Calculated properties

DFT-PBEsol run on AmCl2 (space group P2_1/c) finished: B0 = 23 GPa
r2SCAN with HSE06 band edges run on LiInMo3O8 (space group P3m1), Mo monovacancy finished: no. of unpaired electrons for defect charge +2 = 0.00, no. of unpaired electrons for defect charge +1 = 1, no. of unpaired electrons for defect charge 0 = 0.00, no. of unpaired electrons for defect charge -1 = 1, no. of unpaired electrons for defect charge -2 = 0.00
r2SCAN+U run on Fe3O4 (space group Imma) finished: spontaneous magnetization = 0.62 T; vs measured: Fe3O4 (magnetite, Fd-3m): saturation magnetisation = 0.603 T (298 K)
SevenNet-0 (machine-learned potential) run on Ba2Ca2O2SeTe (space group P3m1) finished: lowest zone-center optical phonon frequency (negative if imaginary) = 39.44 1/cm
DFT-r2SCAN run on Mg2InSbN4 (space group Pmn2_1) finished: mean polar LO phonon energy = 78 meV
DFT-r2SCAN run on NpTiS3 (space group Pnma) finished: total magnetic moment per atom = 0.0 μB per atom
r2SCAN+rVV10 run on CoNb2S6 (space group P-1) finished: density of states at the Fermi level = 0.13 per eV per atom
r2SCAN+rVV10 with HSE06 band edges run on InSiS3 (space group C2/m), P incorporated on the S sublattice, Wyckoff 4i, at 0.31 0 0.11 in direct coordinates finished: no. of unpaired electrons for defect charge +3 = 0.00, no. of unpaired electrons for defect charge +1 = 0.00, no. of unpaired electrons for defect charge 0 = 1, no. of unpaired electrons for defect charge -1 = 0.00
DFT-r2SCAN run on Rh2CrGe (space group I4/mmm) finished: ε″ (interband, 0.5 eV) = 25, ε″ (interband, 0.75 eV) = 13, ε″ (interband, 1 eV) = 14, ε″ (interband, 1.25 eV) = 34, ε″ (interband, 1.5 eV) = 40, ε″ (interband, 2 eV) = 38
DFT-r2SCAN run on KRhUS3 (space group Cmcm) finished: shortest Rh–S bond length = 2.32 Å, shortest U–S bond length = 2.69 Å, shortest K–S bond length = 3.22 Å
DFT-r2SCAN run on Ba2Pd3In4Sn (space group P-4m2) finished: Drude plasma energy ħΩ_p = 3.63 eV, root mean square (RMS) electron velocity on the Fermi surface = 4.59 ×10⁵ m/s, ρ0 × λ = 18.9 ×10⁻¹⁶ Ω m², lowest plasma frequency ωp = 1.81 eV, maximum plasma energy ħω_p = 4.26 eV, electrical resistivity times electron mean free path (ρ·λ) for transport along the best axis = 13.9 ×10⁻¹⁶ Ω m²
DFT-r2SCAN run on NbMoPt6 (space group Pmm2) finished: mean atoms-in-molecules (AIM) basin volume for Nb = 11.6 Å³, mean atoms-in-molecules (AIM) basin volume for Mo = 12.3 Å³, mean atoms-in-molecules (AIM) basin volume for Pt = 16.6 Å³
BEEF-vdW run on RuPt (1 1 0) surface (space group P4/nmm), 7.6 Å thick layer finished: electronic density of states near the Fermi level (within about 0.2 eV) = 1.216 states/eV per atom
DFT-r2SCAN run on RhZn2In (space group I-4m2) finished: electronic density of states near the Fermi level (within about 0.2 eV) = 0.292 states/eV per atom, mean magnitude of the group velocity on the Fermi surface = 7.164 10⁵ m/s, ħω_p (directional average) = 5.222 eV, basal-plane Drude plasma energy ħω_p = 5.595 eV, Drude plasma frequency for light polarized along c = 4.382 eV, orientation-averaged ρλ product = 13.79 10⁻¹⁶ Ω m²
r2SCAN with HSE06 band edges run on Cu2MoO4 (space group Fddd), N incorporated on the O sublattice finished: no. of unpaired electrons for defect charge 0 = 1, no. of unpaired electrons for defect charge -1 = 0.00
DFT-r2SCAN run on SrScO(AsO4) (space group C2/c) finished: C46 = 21.6 GPa
DFT-HSE06 run on ZnSnSbAs (space group I212121) finished: calculated minimum direct energy gap = 0.32 eV, calculated electronic band gap Eg with SOC included = 0.15 eV, calculated min. direct gap (incl. SOC) = 0.15 eV
DFT-r2SCAN run on TaNb4Ga3 (space group I4/mcm) finished: density of states at the Fermi level = 0.57 per eV per atom
DFT-HSE06 run on non-crystalline O-Hf-Si (16.7 at.% Hf and 16.7 at.% Si, balance O), interstitial Ru, arithmetic mean over sites (remark: this method missed its lab check; a learned potential made the glass) finished: vertical charge transition level above the VBM, charge +3 to +2 = 2.71 eV, unrelaxed charge transition level, energy below E_CBM, +3 → +2 in the +3 geometry = 3.23 eV, vertical charge transition level above the VBM, charge +2 to +1 = 4.12 eV, unrelaxed charge transition level, energy below E_CBM, +2 → +1 in the +2 geometry = 1.83 eV, vertical charge transition level above the VBM, charge +1 to +2 = 1.40 eV, unrelaxed charge transition level, energy below E_CBM, +1 → +2 in the +1 geometry = 4.54 eV
r2SCAN+rVV10 run on BaSn2S3 (space group C2/c) finished: effective mass of holes in a direction inclined at 14° to [101] = 0.51 m_0, b-axis hole mass mh,b = 0.58 m_0, effective mass of holes in a direction inclined at 11° to [10−1] = 3.4 m_0
PET-OMat-S (machine-learned potential) run on Ir2Si (space group P-62m), at the lattice parameters of Pt2Si finished: lowest zone-center optical phonon frequency (negative if imaginary) = -45.95 1/cm
r2SCAN+U run on Ac3Ni2ScO9 (space group P-3m1) finished: mean atoms-in-molecules (AIM) basin volume for Ni = 7.2 Å³, mean atoms-in-molecules (AIM) basin volume for Sc = 7.6 Å³, mean atoms-in-molecules (AIM) basin volume for Ac = 19.9 Å³, mean atoms-in-molecules (AIM) basin volume for O = 11.6 Å³
DFT-PBEsol run on SrMgTl2 (space group Fm-3m) finished: E_form = -0.3 eV/atom
DFT-r2SCAN run on Sr2Rh2Ir (space group Immm) finished: crystal density = 8.50 g cm⁻³